Calculated properties

compound	symmetry	method	result
La3Co2Zn4	C2/m	DFT-r2SCAN	mean Bader charge on lanthanum atoms 1.35 e; mean Bader charge on cobalt atoms -0.77 e; mean Bader charge on zinc atoms -0.62 e
Sr2AgZn3	Imm2	DFT-r2SCAN	mean Bader charge on strontium atoms 1.36 e; mean Bader charge on silver atoms -0.93 e; mean Bader charge on zinc atoms -0.60 e
NaTlUCl6	P-31c	r2SCAN+U	mean Bader charge on sodium atoms 0.89 e; mean Bader charge on thallium atoms 0.81 e; mean Bader charge on uranium atoms 2.44 e; mean Bader charge on chlorine atoms -0.69 e
RbNaZnBr4	P21/m	r2SCAN+rVV10	mean Bader charge on rubidium atoms 0.86 e; mean Bader charge on sodium atoms 0.89 e; mean Bader charge on zinc atoms 1.00 e; mean Bader charge on bromine atoms -0.69 e
Ba8As3PI4	R-3m	r2SCAN+rVV10	mean Bader charge on barium atoms 1.35 e; mean Bader charge on arsenic atoms -1.87 e; mean Bader charge on phosphorus atoms -1.91 e; mean Bader charge on iodine atoms -0.82 e
BaSr7Mo8O24	P2	r2SCAN+U	mean Bader charge on barium atoms 1.56 e; mean Bader charge on strontium atoms 1.64 e; mean Bader charge on molybdenum atoms 2.33 e; mean Bader charge on oxygen atoms -1.32 e
Rb3Au7	Cmmm	DFT-r2SCAN	mean Bader charge on rubidium atoms 0.78 e; mean Bader charge on gold atoms -0.33 e
BaLa2CdO5	I4/mcm	DFT-r2SCAN	mean Bader charge on barium atoms 1.56 e; mean Bader charge on lanthanum atoms 2.07 e; mean Bader charge on cadmium atoms 1.11 e; mean Bader charge on oxygen atoms -1.36 e
Cu3GeTe4	Pmn21	r2SCAN+rVV10	mean Bader charge on copper atoms 0.20 e; mean Bader charge on germanium atoms 0.39 e; mean Bader charge on tellurium atoms -0.25 e
SrCa2GaN	P4/mmm	r2SCAN+rVV10	mean Bader charge on strontium atoms 1.30 e; mean Bader charge on calcium atoms 1.34 e; mean Bader charge on gallium atoms -1.93 e; mean Bader charge on nitrogen atoms -2.05 e
Y3Cu2In3	P-62m	DFT-r2SCAN	mean Bader charge on yttrium atoms 1.58 e; mean Bader charge on copper atoms -1.20 e; mean Bader charge on indium atoms -0.78 e
Eu3US6	R-3	r2SCAN+rVV10	mean Bader charge on europium atoms 1.68 e; mean Bader charge on uranium atoms 2.18 e; mean Bader charge on sulfur atoms -1.20 e
Rb2Hg7	P-3m1	DFT-r2SCAN	mean Bader charge on rubidium atoms 0.76 e; mean Bader charge on mercury atoms -0.22 e
PbMnIn4S8	R3m	DFT-r2SCAN	mean Bader charge on lead atoms 1.04 e; mean Bader charge on manganese atoms 1.29 e; mean Bader charge on indium atoms 1.42 e; mean Bader charge on sulfur atoms -1.00 e
IrSbSe	Pca21	DFT-r2SCAN	mean Bader charge on iridium atoms -0.37 e; mean Bader charge on antimony atoms 0.75 e; mean Bader charge on selenium atoms -0.37 e
Ag2Ga6Al	R3	DFT-r2SCAN	mean Bader charge on silver atoms -0.48 e; mean Bader charge on gallium atoms 0.01 e; mean Bader charge on aluminum atoms 0.88 e
Fe(SeO3)F	P21/c	r2SCAN+U	mean Bader charge on iron atoms 2.03 e; mean Bader charge on selenium atoms 2.17 e; mean Bader charge on oxygen atoms -1.15 e; mean Bader charge on fluorine atoms -0.75 e
YCoC2	Cc	DFT-r2SCAN	mean Bader charge on yttrium atoms 1.87 e; mean Bader charge on cobalt atoms 0.12 e; mean Bader charge on carbon atoms -0.99 e
Na3Tl2InI6	C2/m	r2SCAN+rVV10	mean Bader charge on sodium atoms 0.87 e; mean Bader charge on thallium atoms 0.59 e; mean Bader charge on indium atoms 0.64 e; mean Bader charge on iodine atoms -0.74 e
Nb8O3(PO4)(P2O7)7	P1	DFT-r2SCAN	mean Bader charge on niobium atoms 2.85 e; mean Bader charge on phosphorus atoms 3.92 e; mean Bader charge on oxygen atoms -1.46 e
MgSb2F8	C2/m	r2SCAN+rVV10	mean Bader charge on magnesium atoms 1.80 e; mean Bader charge on antimony atoms 2.29 e; mean Bader charge on fluorine atoms -0.80 e
CsIrO4	I41/a	DFT-r2SCAN	mean Bader charge on cesium atoms 0.93 e; mean Bader charge on iridium atoms 2.27 e; mean Bader charge on oxygen atoms -0.80 e
Na4SiSe4	Pnma	r2SCAN+rVV10	mean Bader charge on sodium atoms 0.86 e; mean Bader charge on silicon atoms 2.21 e; mean Bader charge on selenium atoms -1.41 e
Li3Ca2PaS6	C2/m	DFT-r2SCAN	mean Bader charge on lithium atoms 0.91 e; mean Bader charge on calcium atoms 1.51 e; mean Bader charge on protactinium atoms 2.35 e; mean Bader charge on sulfur atoms -1.35 e
Y2Pd4Al3	Cmce	DFT-r2SCAN	mean Bader charge on yttrium atoms 1.73 e; mean Bader charge on palladium atoms -1.93 e; mean Bader charge on aluminum atoms 1.42 e
V4Cr3Ir	P4/mmm	DFT-r2SCAN	mean Bader charge on vanadium atoms 0.71 e; mean Bader charge on chromium atoms -0.22 e; mean Bader charge on iridium atoms -2.20 e
Hf2RuSi2	Immm	DFT-r2SCAN	mean Bader charge on hafnium atoms 1.54 e; mean Bader charge on ruthenium atoms -1.46 e; mean Bader charge on silicon atoms -0.81 e
MnPd7Te2	I4/mmm	DFT-r2SCAN	mean Bader charge on manganese atoms 0.96 e; mean Bader charge on palladium atoms -0.22 e; mean Bader charge on tellurium atoms 0.28 e
MgTi2Ir2	P4/mbm	DFT-r2SCAN	mean Bader charge on magnesium atoms 1.48 e; mean Bader charge on titanium atoms 1.49 e; mean Bader charge on iridium atoms -2.23 e
Mn2PaSe6	C2/m	r2SCAN+rVV10	mean Bader charge on manganese atoms 1.15 e; mean Bader charge on protactinium atoms 2.10 e; mean Bader charge on selenium atoms -0.74 e
Sr2O(CN2)	R-3m	DFT-r2SCAN	mean Bader charge on strontium atoms 1.58 e; mean Bader charge on carbon atoms 1.74 e; mean Bader charge on oxygen atoms -1.54 e; mean Bader charge on nitrogen atoms -1.68 e
Y2HfIr4Si3	P-4m2	DFT-r2SCAN	mean Bader charge on yttrium atoms 1.81 e; mean Bader charge on hafnium atoms 1.60 e; mean Bader charge on iridium atoms -1.81 e; mean Bader charge on silicon atoms 0.68 e